Within r²SCAN+D3(BJ)-ATM, In3Al2P4Sb in R3m is found to have a unit cell volume (hexagonal axes) of 747.7 Å³ and a number of formula units Z of 3.